First-principles data

SG4 predicts that NiRu<sub>2</sub> in P-3m1 has a direction-averaged resistivity scaling figure of merit (ρ<sub>0λ</sub>) of 4.370 10⁻¹⁶ Ω m², an in-plane ρ<sub>0</sub> × λ (⊥ c) of 3.869 10⁻¹⁶ Ω m², a c-axis resistivity scaling figure of merit (ρ<sub>0λ</sub>) of 5.902 10⁻¹⁶ Ω m², a polycrystalline Poisson's ratio ν (Hill average) of 0.285, a longitudinal sound speed in the polycrystalline material of 6.493 km/s and a transverse elastic wave velocity in the polycrystal of 3.562 km/s.